DFT results

tetragonal Ti₄MoRe₅ (P4/mmm, tetragonal), (103) face
functional: DFT-r2SCAN
surface energy σ: 3.26 J/m²